First-principles data

We ran r2SCAN on Sc₃Si₅ in P-62m and found that its imaginary part of the interband dielectric function averaged over 800–2500 nm is 41.5, its average 700–1350 nm optical absorption per particle volume for a small spherical nanoparticle in water is 4.2 μm² per μm³ and its average 400–700 nm optical absorption per particle volume for a small spherical nanoparticle in water is 10.1 μm² per μm³.